First-principles data

DFT (r2SCAN) predicts that CdPPt₅ (P4/mmm, #123) has a theoretical density of 16.90 g/cc, an E_hull (compound itself excluded from the hull) of -56 meV/atom, a cohesive energy of 5.11 eV per atom and a total density of states (TDOS) at EF of 0.39 per eV per atom.

r2SCAN+SOC gives electron transport in ordered In₀.₁₂₅Ga₀.₈₇₅Sb (F4̄3m, #216) (remark: The undoped crystal's own electrons and holes change the coefficient by 10 μV/K or more up to 10¹⁸ per cm³ at 600 K and up to 10¹⁹ at 900 K, and the second set's often at heavier doping and lower temperature too. Those values hang on the gap, and on giving electrons and holes the same relaxation time. r2SCAN usually makes a gap too narrow. HSE06 gives these bands a gap of 0.42 eV) a (S²σ/τ)_max at T = 300 K of 10 ×10¹⁰ W/(m K² s), a (S²σ/τ)_max at T = 600 K of 31 ×10¹⁰ W/(m K² s) and a (S²σ/τ)_max at T = 900 K of 54 ×10¹⁰ W/(m K² s).

r2SCAN+rVV10 predicts that BaSc2Sb2O (P4/mmm) has a rigidity modulus of 40.0 GPa, a Young's modulus of elasticity of 98.1 GPa, a Poisson's ratio of 0.23, a theoretical density of 5.44 g/cc, a modulus of hydrostatic compression of 54.9 GPa and a universal anisotropy index (5G_V/GR + KV/KR − 6) of 0.79.

rev-vdW-DF2 predicts that HTaTe₂ (R3m, #160) (remark: doubtful) has a hole eff. mass (directional harmonic avg.) of 0.395 m₀.

hybrid DFT (HSE06) gives Nb vacancy in LaNbO4 (I41/a) a (0/2−) defect level above the top of the valence band of 2.53 eV and a (0/2−) defect level below the bottom of the conduction band of 3.24 eV.

hybrid DFT (HSE06) predicts that ordered LaSb₀.₅P₀.₅ (R3̄m, #166) has a calculated band gap of 0.00 eV.

DFT (r2SCAN) gives CsO₈S₂Tl (R3̄, #148) a Vzz(S) of -2.65 ×10²¹ V/m², a sulfur electric field gradient (EFG) asymmetry parameter of 0.00, a magnitude of the S quadrupole coupling constant of 4.45 MHz and a highest nuclear quadrupole resonance frequency of sulfur of 2.22 MHz.

r2SCAN+rVV10 predicts that a-Si₆₄C₂₀N₈H₈ (density 2.580 g/cm³) (remark: a learned potential made the glass; this method failed its lab check; its conductivities tend to be low) has a 600 K thermal conductivity by the Allen-Feldman (AF) method of 0.944 W/mK.

DFT (r2SCAN) predicts that the (101) surface plane of CoFe₃ (Immm, #71) (top layer Co, then Fe and, on the other side, top layer Fe, then Fe and Fe) has a mean E_surf of 2.83 J/m2 and an average tensile surface stress (τ11 + τ22)/2 of 3.0 N/m.

DFT (r2SCAN) predicts that CoGa₃ (P4₂/mnm, #136) (at 300 K) has a wavenumber below which modes carry 50% of the heat in a polycrystal with 100 nm grains of 70 1/cm and a wavenumber below which modes carry 90% of the heat in a polycrystal with 100 nm grains of 244 1/cm.

HSE06+SOC predicts that GaAs0.25Sb0.75/InAs on GaSb(001) has a band offset CBM(InAs) − CBM(GaAs₀.₂₅Sb₀.₇₅) of -0.580 eV, a band offset VBM(GaAs₀.₂₅Sb₀.₇₅) − VBM(InAs) of 0.518 eV, a calculated Eg(GaAs₀.₂₅Sb₀.₇₅) of 0.325 eV and a calculated Eg(InAs) of 0.263 eV.

DFT (r2SCAN) gives MgTiIrPt (I-4m2) a ρλ product along the least favorable axis of 139 ×10⁻¹⁶ Ω m².

DFT (r2SCAN) predicts that the (001) surface plane of Al₂Cu₄Mg₃ (C2/m, #12) has a surface energy per unit area of 1.25 J/m2.

r2SCAN+rVV10 gives ReS₄V (Pmma, #51) (temperature: 300) a κL along c at 300 K (r2SCAN-BTE) of 55.16 W/mK.

WC gives a neutral Au vacancy (site 2 of 5) in BaCaAu10 (Pmmm) (24-atom cell) a density of electronic states g(E) within roughly 0.4 eV on either side of the Fermi level of 0.344 states/eV per atom.

DFT (r2SCAN) gives HfNbPt4 (C2/m) a lightness (L*) of 75, a redness (a*) of -2, a b* (CIELAB color) of -2 and a CIELAB chroma C* of 3.

DFT (r2SCAN) predicts that Ce(AsO4)Cl (C2/m) has a ΔHf of -2.28 eV per atom.

DFT-PBEsol predicts that AuHNaPS₄ (P1, #1) has an εs of 9.5.

DFT (r2SCAN) gives Sc₂Sn (P4/nmm, #129) a volume per atom of 23.8 Å3/atom.

DFT (r2SCAN) gives Fe3Pd13 (Amm2) a free-carrier plasma frequency of 4.91 eV, a √⟨v_F²⟩ of 4.68 ×10⁵ m/s, a product of electrical resistivity ρ and carrier mean free path λ of 12.2 ×10⁻¹⁶ Ω m², a smallest principal plasma frequency of 4.68 eV, a largest intraband plasma frequency of 5.10 eV and an electrical resistivity times electron mean free path (ρ·λ) for transport along the best axis of 11.0 ×10⁻¹⁶ Ω m².

DD-RSH-CAM with spin-orbit coupling gives BaLi₂Te₂ (P3̄m1, #164) a calculated DD-RSH-CAM minimum direct gap minus fundamental gap of 0.55 eV.

HSE06+SOC predicts that electron transport in Ga₂O₅Ti (P2₁, #4) has a thermopower S with 1e+18 carriers/cm³ at 600 K of -687 uV/K, a thermopower S with 1e+19 carriers/cm³ at 600 K of -489 uV/K, a thermopower S with 1e+20 carriers/cm³ at 600 K of -293 uV/K and a thermopower S with 1e+21 carriers/cm³ at 600 K of -113 uV/K.

DFT (r2SCAN) gives Mg₃Rh₄Sb (R3̄m, #166) a DOS at the Fermi level of 0.22 per eV per atom.

DFT (r2SCAN) predicts that Ir₂O₆Y (P3̄1m, #162) has a stiffness matrix element C11 of 268 GPa, a stiffness matrix element C12 of 173 GPa, a stiffness matrix element C13 of 130 GPa, a stiffness matrix element C33 of 167 GPa, a stiffness matrix element C44 of 79.5 GPa and a stiffness matrix element C15 of 7.1 GPa.

r2SCAN+U predicts that MnScIrO6 (P-31c) (remark: may be too low, without LO-TO splitting) has a phonon cutoff frequency of 624 1/cm.

hybrid DFT (HSE06) gives LaO₆Sc₃ (R3̄, #148) a calculated minimum direct band gap of 5.760 eV and a 50th-percentile optical transition energy of 10.02 eV.

GW (G₀W₀@r2SCAN) predicts that cesium stannate (Cmcm, #63) has a calculated band gap of 4.95 eV.

r2SCAN+rVV10 predicts that BaMnSiSe4 (P21/m) has a Pugh ratio (K/G) of 1.93, a longitudinal wave velocity of 3.53 km s⁻¹, a shear sound velocity of 1.95 km s⁻¹, a Debye velocity of 2.17 km s⁻¹, a Debye temperature (ΘD) of 217 K and a minimum phonon thermal conductivity of 0.47 W/mK.

r2SCAN+rVV10 with HSE06 band edges gives Al-site Fe (Fe(Al)) in Al₄CdSSb₄ (R3m, #160) (site 3a at 0 0 0.39, in the growth that favours it most) an E_f(q = 0, EF = E_VBM) of 1.74 eV, an E_f(q = -1, EF = E_VBM) of 2.32 eV and an E_f(q = -2, EF = E_VBM) of 3.98 eV.

DFT (r2SCAN) predicts that Pd₂Zn (P2/m, #10) has a Vzz(Zn) of -1.64 ×10²¹ V/m², a zinc electric field gradient (EFG) asymmetry parameter of 0.73, a magnitude of the Zn quadrupole coupling constant of 4.85 MHz and a highest nuclear quadrupole resonance frequency of zinc of 1.34 MHz.

r2SCAN+rVV10 predicts that the (110) surface plane of AuBiCa (F4̄3m, #216) (top layer half a plane of AuBiCa, then AuBiCa) has an electron work function of 3.86 eV.

r2SCAN+SOC gives holes in SrCuSF (P4/nmm) a (S²σ/τ)_max at T = 300 K of 15 ×10¹⁰ W/(m K² s), a (S²σ/τ)_max at T = 600 K of 28 ×10¹⁰ W/(m K² s) and a (S²σ/τ)_max at T = 900 K of 36 ×10¹⁰ W/(m K² s).